Computed values

## O10Sn3Ti2 in P-42_1m
G0W0 with the Bethe-Salpeter equation (from r²SCAN) results
calculated optical band gap (G0W0-BSE): 3.19 eV
lowest direct exciton energy (G0W0+BSE): 3.19 eV
calculated exciton binding energy included in the optical gap: 0.30 eV